Computed values

Task: estimate the PET-OMat-S (machine-learned potential) result for Sr2MnTeO6 in Fm-3m (remark: not the ground state).
Answer: lowest zone-centre optic mode frequency (negative when imaginary) -140.3 cm^-1

Task: estimate the r²SCAN+rVV10 result for antiperovskite La3PbC.
Answer: crystal density 7.44 g/cm3, energy above the lowest-energy combination of other phases -29 meV/atom, atomisation energy per atom 5.28 eV atom⁻¹ and density of states at the Fermi energy 0.49 per eV per atom

Task: estimate the r²SCAN+rVV10 result for C40H24CuN6O6 in P-1, no. 2.
Answer: C44 1.9 GPa, C55 18.1 GPa, C66 3.6 GPa, C14 4.2 GPa, C15 23.6 GPa and C16 10.6 GPa

Task: estimate the r²SCAN with HSE06 band edges result for Sn on Bi's site in Bi2WO6 in Pca21 (site 4a at 0.02 0.08 0).
Answer: (+1/-1) CTL above the VBM 2.37 eV and (+1/-1) CTL below the CBM 0.99 eV